DFT results

Compound  Theory  Remark  Result
hexagonal Ti2AlC(0001) deposited on PbFCl-type BaHCl(001)  r2SCAN+rVV10 with HSE06 band edges  this method failed a lab check: a barrier's change between two metals on one substrate  n-type Schottky barrier height 0.57 eV; p-type Schottky barrier height 3.87 eV
tetragonal FeNi(100) deposited on cubic SrZrO3(110)  r2SCAN+rVV10 with HSE06 band edges  this method failed a lab check: a barrier's change between two metals on one substrate  n-type Schottky barrier height 1.14 eV; p-type Schottky barrier height 3.71 eV
tetragonal TaP(001) deposited on hexagonal GaN(10-10)  r2SCAN+rVV10 with HSE06 band edges  this method failed a lab check: a barrier's change between two metals on one substrate  n-type Schottky barrier height 1.04 eV; p-type Schottky barrier height 2.16 eV
cubic ScAs(100) deposited on rhombohedral BiFeO3(11-20)  r2SCAN+rVV10 with HSE06 band edges  this method failed a lab check: a barrier's change between two metals on one substrate  n-type Schottky barrier height 1.08 eV; p-type Schottky barrier height 2.30 eV
tetragonal NbPd3(001) deposited on cubic CaS(100)  r2SCAN+rVV10 with HSE06 band edges  this method failed a lab check: a barrier's change between two metals on one substrate  n-type Schottky barrier height 0.592 eV; p-type Schottky barrier height 2.80 eV
cubic HfN(100) deposited on hexagonal AlN(10-10)  r2SCAN+rVV10 with HSE06 band edges  this method failed a lab check: a barrier's change between two metals on one substrate  n-type Schottky barrier height 2.28 eV; p-type Schottky barrier height 3.36 eV
tetragonal Ni3P(110) deposited on trigonal BaMg2Bi2(0001)  r2SCAN+rVV10 with HSE06 band edges  this method failed a lab check: a barrier's change between two metals on one substrate  n-type Schottky barrier height 0.385 eV
c-BN(001)/RhSn2 interface  r2SCAN with HSE06 band edges  this method failed its lab check  n-type Schottky barrier height 3.72 eV; p-type Schottky barrier height 2.06 eV